| Formula | Symmetry | Theory | Remark | Mixing energy relative to Pb$_3$Mg$_2$Se$_2$Te$_3$ and Sn$_3$Mg$_2$Se$_2$Te$_3$ in the Immm structure [meV atom⁻¹] |
|---|---|---|---|---|
| Sn$_2$PbMg$_2$Se$_2$Te$_3$ | Immm | HSE06 | doubtful: the cell and its end members may not have kept one structure | 1.552 |